Simulation summary

(001) RuScBa3AsO4 surface in P4/nmm | r²SCAN+rVV10 | work function Φ 1.47 eV
amorphous Y2O3, nickel at an interstitial site | HSE06 (remark: this method missed its lab check; a learned potential made the glass) | σ[ε_vert(+3→+2) − E_VBM] over sites 0.35 eV | σ[ε_vert(+2→+1) − E_VBM] over sites 0.46 eV | σ[ε_vert(+1→+2) − E_VBM] over sites 0.37 eV | σ[ε_vert(0→+1) − E_VBM] over sites 0.21 eV
Ti2RhAl3 in Cmmm | r2SCAN | theoretical band gap 0.00 eV
Mo4W2VNb2 in C2/m | r2SCAN | elastic shear modulus 100 GPa | elastic modulus 266 GPa | Poisson ratio (ν) 0.32 | mass per unit volume 11.5 g/cc | K 250 GPa | universal anisotropy index A^U 0.37